{"formula": "Dy4Zn5Ge6", "sg": "Cmc21", "xc": "r²SCAN", "mean atoms-in-molecules (AIM) basin volume for Dy [Å^3]": 17.2, "mean atoms-in-molecules (AIM) basin volume for Zn [Å^3]": 15.7, "mean atoms-in-molecules (AIM) basin volume for Ge [Å^3]": 24.7}
{"formula": "Ba2GdCmO6", "sg": "Fm-3m", "xc": "r²SCAN", "mean atoms-in-molecules (AIM) basin volume for Ba [Å^3]": 24.9, "mean atoms-in-molecules (AIM) basin volume for Gd [Å^3]": 13.6, "mean atomic basin volume of curium from Bader analysis [Å^3]": 14.1, "mean atoms-in-molecules (AIM) basin volume for O [Å^3]": 15.0}
{"formula": "neodymium arsenate", "sg": "P21/c", "xc": "r²SCAN", "mean atoms-in-molecules (AIM) basin volume for Nd [Å^3]": 16.1, "mean atoms-in-molecules (AIM) basin volume for As [Å^3]": 7.5, "mean atoms-in-molecules (AIM) basin volume for O [Å^3]": 14.1}
{"formula": "BaAuGe", "sg": "P-6m2", "xc": "r²SCAN", "mean atoms-in-molecules (AIM) basin volume for Ba [Å^3]": 27.9, "mean atoms-in-molecules (AIM) basin volume for Au [Å^3]": 30.5, "mean atoms-in-molecules (AIM) basin volume for Ge [Å^3]": 26.4}
{"formula": "Y4Ga12Al", "sg": "Im-3m", "xc": "r²SCAN", "mean atoms-in-molecules (AIM) basin volume for Y [Å^3]": 15.9, "mean atoms-in-molecules (AIM) basin volume for Ga [Å^3]": 20.7, "mean atoms-in-molecules (AIM) basin volume for Al [Å^3]": 12.5}
{"formula": "Ba2CrNpS6", "sg": "C2/m", "xc": "r²SCAN", "mean atoms-in-molecules (AIM) basin volume for Ba [Å^3]": 26.4, "mean atoms-in-molecules (AIM) basin volume for Cr [Å^3]": 9.6, "mean atoms-in-molecules (AIM) basin volume for Np [Å^3]": 17.6, "mean atoms-in-molecules (AIM) basin volume for S [Å^3]": 26.9}
{"formula": "C4H10Cl4MoO2", "sg": "Cc", "xc": "r2SCAN+rVV10", "mean atoms-in-molecules (AIM) basin volume for Mo [Å^3]": 12.2, "mean atoms-in-molecules (AIM) basin volume for H [Å^3]": 6.2, "mean atoms-in-molecules (AIM) basin volume for C [Å^3]": 8.3, "mean atoms-in-molecules (AIM) basin volume for O [Å^3]": 10.8, "mean atoms-in-molecules (AIM) basin volume for Cl [Å^3]": 31.8}
{"formula": "Mg4Zr3", "sg": "I4/mmm", "xc": "r²SCAN", "mean atoms-in-molecules (AIM) basin volume for Mg [Å^3]": 14.4, "mean atoms-in-molecules (AIM) basin volume for Zr [Å^3]": 33.3}